We ran r2SCAN+rVV10 on Cl5LiNpRb (C2/c) and found that its energy above hull (E_hull) is 82 meV atom⁻¹, its cohesion energy is 4.05 eV atom⁻¹, its ρ is 3.45 g/cm^3 and its ΔHf (incl. SOC) is -2.283 eV atom⁻¹.